Crystal	Space group	Case	Method	Remark	Result
AuBaSi	P63/mmc	-	PET-OMat-S (machine-learned potential)	-	C44 19.74 GPa; Poisson's ratio (Voigt–Reuss–Hill average) 0.333; aggregate compressional wave velocity V_P 3.307 km/s; transverse elastic wave velocity in the polycrystal 1.656 km/s; Θ_D (elastic) 182.9 K
CCd3N2Ti9	P-3m1	-	MACE-MPA-0 (machine-learned potential)	-	C44 64.84 GPa; Poisson's ratio (Voigt–Reuss–Hill average) 0.277; aggregate compressional wave velocity V_P 6.076 km/s; transverse elastic wave velocity in the polycrystal 3.374 km/s; Θ_D (elastic) 455.7 K
MgPb4Se4Te	I4/m	-	PET-OMAD-S (machine-learned potential)	-	C44 10.27 GPa; Poisson's ratio (Voigt–Reuss–Hill average) 0.294; aggregate compressional wave velocity V_P 3.094 km/s; transverse elastic wave velocity in the polycrystal 1.671 km/s; Θ_D (elastic) 183.2 K
CoFe6Ni3Pd2	P4mm	-	PET-OMat-S (machine-learned potential)	-	C44 110.3 GPa; Poisson's ratio (Voigt–Reuss–Hill average) 0.293; aggregate compressional wave velocity V_P 5.250 km/s; transverse elastic wave velocity in the polycrystal 2.841 km/s; Θ_D (elastic) 412.0 K
Cu2GdMg	Fm-3m	-	HISS	-	C44 25.28 GPa; largest local spin magnetic moment μ_spin 7.272 μ_B; Poisson's ratio (Voigt–Reuss–Hill average) 0.321; aggregate compressional wave velocity V_P 3.891 km/s; transverse elastic wave velocity in the polycrystal 1.999 km/s; Θ_D (elastic) 248.8 K
Cl6CuLiPb2	R3	-	SevenNet-l3i5 (machine-learned potential)	-	C44 7.28 GPa; Poisson's ratio (Voigt–Reuss–Hill average) 0.343; aggregate compressional wave velocity V_P 2.550 km/s; transverse elastic wave velocity in the polycrystal 1.247 km/s; Θ_D (elastic) 137.5 K
K2InBiBr6	R3	-	PET-OMat-S (machine-learned potential)	-	C44 6.10 GPa; Poisson's ratio (Voigt–Reuss–Hill average) 0.339; aggregate compressional wave velocity V_P 2.334 km/s; transverse elastic wave velocity in the polycrystal 1.152 km/s; Θ_D (elastic) 112.0 K
IrMoNb2	Fm-3m	-	r2SCAN meta-GGA	-	C44 97.79 GPa; Poisson's ratio (Voigt–Reuss–Hill average) 0.323; aggregate compressional wave velocity V_P 5.649 km/s; transverse elastic wave velocity in the polycrystal 2.890 km/s; Θ_D (elastic) 379.9 K
Ta6WPt	I4/mmm	-	MACE-MPA-0 (machine-learned potential)	-	C44 82.89 GPa; Poisson's ratio (Voigt–Reuss–Hill average) 0.372; aggregate compressional wave velocity V_P 4.477 km/s; transverse elastic wave velocity in the polycrystal 2.021 km/s; Θ_D (elastic) 261.4 K
InNaTe2	R-3m	-	vdW-DF2	-	C44 12.56 GPa; Poisson's ratio (Voigt–Reuss–Hill average) 0.275; aggregate compressional wave velocity V_P 2.807 km/s; transverse elastic wave velocity in the polycrystal 1.565 km/s; Θ_D (elastic) 159.8 K
ClFRb	I4/mmm	-	PET-MAD-S 1.6 (machine-learned potential)	-	C44 1.88 GPa; Poisson's ratio (Voigt–Reuss–Hill average) 0.363; aggregate compressional wave velocity V_P 3.236 km/s; transverse elastic wave velocity in the polycrystal 1.501 km/s; Θ_D (elastic) 172.9 K
potassium hexafluoroosmate(V)	R-3m	-	DFT (PBEsol)	-	C44 6.18 GPa; largest local spin magnetic moment μ_spin 1.586 μ_B; Poisson's ratio (Voigt–Reuss–Hill average) 0.348
D022 zirconium trialuminide	-	-	PET-OMat-S (machine-learned potential)	-	C44 87.34 GPa; Poisson's ratio (Voigt–Reuss–Hill average) 0.171; aggregate compressional wave velocity V_P 7.232 km/s; transverse elastic wave velocity in the polycrystal 4.556 km/s; Θ_D (elastic) 574.0 K
GeVAsO6	P312	-	PET-OMat-S (machine-learned potential)	doubtful: the cell is unstable against strain in DFT	C44 36.06 GPa; Poisson's ratio (Voigt–Reuss–Hill average) 0.318; aggregate compressional wave velocity V_P 5.901 km/s; transverse elastic wave velocity in the polycrystal 3.046 km/s; Θ_D (elastic) 446.9 K
La4Zn2In	R-3m	-	SevenNet-0 (machine-learned potential)	-	C44 8.50 GPa; Poisson's ratio (Voigt–Reuss–Hill average) 0.379; aggregate compressional wave velocity V_P 2.771 km/s; transverse elastic wave velocity in the polycrystal 1.222 km/s; Θ_D (elastic) 130.4 K
Hg5SSeTe4Zn	P3m1	1/1 superlattice	SevenNet-0 (machine-learned potential)	-	C44 7.68 GPa; highest phonon frequency at q = 0 for the cell used in the calculation 228.6 cm-1; Poisson's ratio (Voigt–Reuss–Hill average) 0.392; aggregate compressional wave velocity V_P 2.570 km/s; transverse elastic wave velocity in the polycrystal 1.083 km/s; Θ_D (elastic) 113.7 K
GaWZn2	P4/mmm	-	PET-OMat-S (machine-learned potential)	-	C44 66.93 GPa; Poisson's ratio (Voigt–Reuss–Hill average) 0.366
ScCuRhSi2	I-4m2	-	SevenNet-l3i5 (machine-learned potential)	-	C44 45.85 GPa; Poisson's ratio (Voigt–Reuss–Hill average) 0.369; aggregate compressional wave velocity V_P 5.859 km/s; transverse elastic wave velocity in the polycrystal 2.672 km/s; Θ_D (elastic) 362.4 K
AuInSn	I4/mmm	-	MACE-MPA-0 (machine-learned potential)	-	C44 1.41 GPa; Poisson's ratio (Voigt–Reuss–Hill average) 0.448
B2MoW2	P4/mbm	-	SevenNet-0 (machine-learned potential)	-	C44 72.97 GPa; Poisson's ratio (Voigt–Reuss–Hill average) 0.404; aggregate compressional wave velocity V_P 5.237 km/s; transverse elastic wave velocity in the polycrystal 2.099 km/s; Θ_D (elastic) 312.4 K
Al4FeGe2La	R-3m	-	SevenNet-l3i5 (machine-learned potential)	-	C44 31.28 GPa; Poisson's ratio (Voigt–Reuss–Hill average) 0.348; aggregate compressional wave velocity V_P 5.167 km/s; transverse elastic wave velocity in the polycrystal 2.495 km/s; Θ_D (elastic) 307.2 K